First-principles data

With Meep, on r2SCAN, we obtain for MgRuSn4 (I4/mcm) a contrast of the mask's dense lines of 91.4 % and a mask's difference in best focus between two pitches of 15.1 nm.
Calculations on δ′-LiAl3 (Pm-3m) with Meep, on r2SCAN yield a contrast of the mask's dense lines of 94.3 % and a mask's difference in best focus between two pitches of 19.8 nm.